First-principles data

NiZnSb (F-43m) was studied in DFT (LDA), where its volume of the unit cell equals 193.2 Å³, its number of formula units Z equals 4 and its volume per atom equals 16.10 Å³. Within DFT-HSE06, Sr3SSe2 (P-3m1, #164) is found to have a cell volume (6 atoms) of 178.0 Å³. Within DFT-r2SCAN, WSi3C4 (P3m1, #156) is found to have a cell volume V (8 atoms) of 88.08 Å³. Within r²SCAN+rVV10, IrPtTe6 (R-3, #148) is found to have a cell volume V (hexagonal axes, 24 atoms) of 605.8 Å³. Within DFT-r2SCAN, Hf2N (P-3m1) is found to have a unit-cell volume of 46.50 Å³ and a number of formula units Z of 1. Mo3V3Ge2Si (P-62m, #189) was studied in r²SCAN+SOC, where its unit-cell volume equals 129.5 Å³ and its number of formula units Z equals 1. Tl2Se2S (Cmc21) was studied in r²SCAN+rVV10, where its unit-cell volume equals 565.6 Å³, its number of formula units Z equals 4 and its volume per atom equals 28.28 Å³. Within SevenNet-0 (machine-learned potential), BaZn2GeSn (I4mm, #107) is found to have a conventional cell volume (Z = 2) of 246.6 Å³. SrHI3O9 (P2_1/c, #14) was studied in DFT-PBE, where its unit cell volume (Z = 4) equals 903.3 Å³. Within r²SCAN+U, Mn2CoF6 (C2/m, #12) is found to have a unit-cell volume of 211.5 Å³ and a number of atoms in the cell of 18. Zn5SSe4 (I4/mmm, #139) was studied in BEEF-vdW, where its volume of the unit cell equals 389.2 Å³ and its number of formula units Z equals 2. Within DFT-r2SCAN, Ti2InC (P63/mmc) is found to have a volume of the unit cell of 120.1 Å³ and a number of formula units Z of 2. Within HSE06+D3, antimonselite (diantimony triselenide) is found to have a cell volume V of 551.9 Å³, a number of atoms in the cell of 20 and a volume per atom of 27.59 Å³. In4GaSb2As3 (R3m) was studied in DFT-PBE, where its cell volume V (hexagonal axes) equals 935.7 Å³ and its number of atoms in the cell equals 30. Within DFT-HSE06, SrSc2O4 (Pnma) is found to have a unit cell volume of 347.8 Å³, a number of atoms in the cell of 28 and a volume per atom of 12.42 Å³. Within DFT-HSE06, AgIr2Mg6 (P-3m1, #164) is found to have a volume of the conventional unit cell (Z = 1) of 153.3 Å³ and a volume per atom of 17.03 Å³.